Calculated properties

r2SCAN+rVV10 predicts that trigonal La2O3 (0001) deposited on WN (10-10) (remark: this method missed its lab check) has a clamped-ion relative permittivity of the film in the thickness direction of 4.42.
r2SCAN+rVV10 predicts that MgF2 (100) deposited on Mo2N (001) (remark: this method missed its lab check) has a clamped-ion relative permittivity of the film in the thickness direction of 1.96.